Compound & Space group & Method & Unit cell volume [Å³] & Number of atoms in the cell \\
\hline
hafnium disulfide & Pca2$_{1}$, orthorhombic & r2SCAN & 237.4 & 12 \\